First-principles data

r2SCAN meta-GGA predicts that Al3Fe4Ge [P4/mmm] has a unit cell volume (8 atoms) of 98.56 Å³.
r2SCAN meta-GGA gives MoLiNF5 [P-1] a unit cell volume (Z = 2) of 231.5 Å³.
r2SCAN meta-GGA predicts that Ca4Pb3BaTe8 [I4/mmm] has a unit cell volume of 1123 Å³ and a number of formula units Z of 2.
optB86b-vdW predicts that vacancy-ordered double perovskite Cs2TeI6 has a unit cell volume (Z = 4) of 1587 Å³ and a volume per atom of 44.08 Å³.
r²SCANh predicts that YMg5Al9C10 [Cm] has a unit cell volume (Z = 2) of 592.0 Å³.
r2SCAN meta-GGA predicts that Zr6Rh7Al16 [Fm-3m] has a unit cell volume (Z = 4) of 1849 Å³.
r2SCAN meta-GGA predicts that WZr15O9N16 [P1] has a unit cell volume (41 atoms) of 519.9 Å³.
r²SCAN+rVV10 predicts that Cs2Cu2NpSe4 [C2/m] has a unit cell volume (18 atoms) of 492.3 Å³ and a volume per atom of 27.35 Å³.
r2SCAN meta-GGA predicts that Pt9TaSc2 [P4/mmm] has a unit cell volume (Z = 1) of 188.5 Å³ and a volume per atom of 15.71 Å³.
r2SCAN meta-GGA gives Ga3AuPd2Mg3 [P-62m] a unit cell volume (Z = 1) of 151.3 Å³.
EAM (force field) gives Pt2NiAl3 [P-4m2] a unit cell volume (Z = 1) of 97.08 Å³.
r²SCAN+U predicts that Cr2InFeO8 [C2/m] has a unit cell volume of 304.6 Å³ and a number of atoms in the cell of 24.
r2SCAN meta-GGA predicts that HgNa2O2 [I4/mmm] has a unit cell volume of 152.6 Å³, a number of atoms in the cell of 10 and a volume per atom of 15.26 Å³.
r²SCAN0 gives W3Y2O12 [C2/c] a unit cell volume of 1182 Å³ and a number of formula units Z of 4.
DFT (PBEsol) predicts that Ag4GeSiSb4 [Amm2] has a unit cell volume of 461.5 Å³ and a number of formula units Z of 2.
DFT (PBEsol) predicts that CsI2Br [Pnma] has a unit cell volume of 679.5 Å³ and a number of atoms in the cell of 16.
r2SCAN meta-GGA gives ZnIrTi [P-3m1] a unit cell volume (6 atoms) of 87.18 Å³.
r2SCAN meta-GGA predicts that AgZr3N [Pm-3m] has a unit cell volume of 89.05 Å³ and a number of atoms in the cell of 5.
rVV10 predicts that Mo3WSe2Te6 [P3m1] has a unit cell volume of 302.7 Å³ and a number of atoms in the cell of 12.
PET-OMAD-S (machine-learned potential) gives Ag2YMg [Fm-3m] a unit cell volume (16 atoms) of 327.0 Å³.
DFT (PBEsol) gives BaPbAs [P21/m] (remark: doubtful: it relaxed to a cell whose proportions differ from the given one's by over 8%) a unit cell volume of 196.1 Å³ and a number of atoms in the cell of 6.
DFT (PBEsol) predicts that wurtzite MgTe [P63mc] has a unit cell volume (Z = 2) of 133.3 Å³ and a volume per atom of 33.33 Å³.
HSE06 hybrid DFT predicts that Al2In2BAs5 [Cm] has a unit cell volume of 453.6 Å³ and a number of formula units Z of 2.
r²SCAN+rVV10 predicts that SnO3H2 [P1] has a unit cell volume of 125.4 Å³ and a number of atoms in the cell of 12.
DFT (PBEsol) predicts that Pb2TiNbO6 [P4/mmm] has a unit cell volume (Z = 1) of 126.4 Å³ and a volume per atom of 12.64 Å³.
r²SCAN+U gives MnCl3 [C2/c] a unit cell volume (Z = 4) of 357.4 Å³.
AM05 gives BiCaO2I [I4mm] a unit cell volume of 212.2 Å³ and a number of atoms in the cell of 10.
r²SCAN+rVV10 predicts that C4H6N6O3 [C2/c] has a unit cell volume (Z = 4) of 699.0 Å³.
r²SCAN+SOC predicts that CaTa2Ru3 [P4/mmm] has a unit cell volume of 103.0 Å³ and a number of atoms in the cell of 6.
r2SCAN meta-GGA gives GaPt6Ni8 [P-1] a unit cell volume (15 atoms) of 192.6 Å³ and a volume per atom of 12.84 Å³.
r2SCAN meta-GGA predicts that Ca2TaNbN4 [P2/m] has a unit cell volume of 96.56 Å³ and a number of formula units Z of 1.
r2SCAN meta-GGA predicts that ScCeGe [I4/mmm] has a unit cell volume of 301.9 Å³, a number of atoms in the cell of 12 and a volume per atom of 25.16 Å³.